Simulation summary

* PbTcI₂Cl₄ [P1̄]: r2SCAN+rVV10 volume of the conventional unit cell 239.4 Å³, number of formula units Z 1
* WRe₂S₅Te [Cm]: SCAN+rVV10 unit cell volume 349.7 Å³, number of formula units Z 2
* C₆H₅CuOS [P2₁2₁2₁]: r2SCAN+rVV10 volume of the unit cell (Z = 4) 566.7 Å³
* Sc₂SiAs [Cmcm]: DFT (r2SCAN) cell volume (Z = 4) 311.0 Å³
* Ta₂NbRu [Fm3̄m]: DFT-PBEsol volume of the unit cell (16 atoms) 260.1 Å³
* ScAlGa₂N₄ [Pm]: PW91 volume of the conventional unit cell 97.23 Å³, number of atoms in the cell 8, volume per atom 12.15 Å³
* wurtzite GaAs [P6₃mc]: GFN1-xTB (tight binding) volume of the conventional unit cell 96.26 Å³, number of atoms in the cell 4
* Sb₂S₃ [R3̄m]: vdW-DF-cx unit-cell volume (hexagonal axes) 360.9 Å³, number of atoms in the cell 15, volume per atom 24.06 Å³
* KLiNb₂O₆ [R3]: DFT-PBEsol cell volume V (hexagonal axes) 371.8 Å³, number of atoms in the cell 30, volume per atom 12.39 Å³
* simple cubic Bi [Pm3̄m]: PBE+D3 unit cell volume (1 atom) 34.72 Å³
* Mg₂Ag₂Ga₂SeS₅ [P1]: r2SCAN+D3(BJ) volume of the unit cell 266.0 Å³, number of formula units Z 1, volume per atom 22.17 Å³
* Ba₄HfIr₃O₁₂ [R3̄m]: DFT (r2SCAN) cell volume V (hexagonal axes) 843.0 Å³, number of atoms in the cell 60
* TiMoCo3Pt3 [P-4m2]: EAM (force field) unit cell volume (8 atoms) 110.8 Å³
* V₂O₅ [C2/m]: r2SCAN+rVV10 unit-cell volume 172.8 Å³, number of atoms in the cell 14
* La₄CoIn [C2/m]: r2SCAN+rVV10 conventional cell volume 704.4 Å³, number of atoms in the cell 24, volume per atom 29.35 Å³
* LaCoAl₄ [Pmma]: DFT (r2SCAN) unit cell volume (12 atoms) 216.4 Å³, volume per atom 18.03 Å³
* CuHg₂AlTe₄ [Pmn2₁]: DFT-PBEsol volume of the conventional unit cell 486.5 Å³, number of atoms in the cell 16, volume per atom 30.41 Å³
* VP₂ [P6/mmm]: DFT-PBEsol unit cell volume 37.73 Å³, number of atoms in the cell 3, volume per atom 12.58 Å³
* Ga₂Se₂Te [Immm]: WC cell volume V (10 atoms) 237.7 Å³
* BeZn₂S₂Se [Imm2]: PET-MAD-S 1.6 (machine-learned potential) unit cell volume 224.2 Å³, number of formula units Z 2
* BaCu2Al [P63/mmc]: MS0 volume of the unit cell 182.4 Å³, number of atoms in the cell 8
* BaPt₃O₆ [Cmmm]: MACE-MPA-0 (machine-learned potential) volume of the conventional unit cell 267.7 Å³, number of formula units Z 2
* In₅GaP₃Sb₃ [P3m1]: SCAN+rVV10 cell volume V 345.7 Å³, number of formula units Z 1, volume per atom 28.81 Å³
* Rb3Mg2SnCl9 [P-3m1]: r2SCAN+rVV10 conventional cell volume 409.3 Å³, number of atoms in the cell 15
* CaCl₂ [R3̄m]: rev-vdW-DF2 unit cell volume (hexagonal axes, Z = 3) 246.2 Å³
* Al₂TaAsO₈ [Cmmm]: hybrid DFT (HSE06) unit cell volume (Z = 2) 230.0 Å³
* ZrSn₂S₄Se₂ [Cm]: PET-MAD-S 1.6+D3(BJ) (machine-learned potential) cell volume (Z = 2) 435.0 Å³
* V2MoAl [P42/mmc]: DFT-PBEsol cell volume V (8 atoms) 111.6 Å³, volume per atom 13.95 Å³
* Li₂SnTeO₆ [R3]: MACE-MPA-0+D3(BJ) (machine-learned potential) unit cell volume (hexagonal axes) 314.8 Å³, number of formula units Z 3
* KSc₂F₇ [Cmmm]: DFT (r2SCAN) conventional cell volume (20 atoms) 279.0 Å³
* SbGa₂NAs₂ [Imm2]: DFT (r2SCAN) conventional cell volume 249.8 Å³, number of formula units Z 2
* orthorhombic YNiO₃ perovskite: DFT (r2SCAN) unit-cell volume (20 atoms) 210.0 Å³, volume per atom 10.50 Å³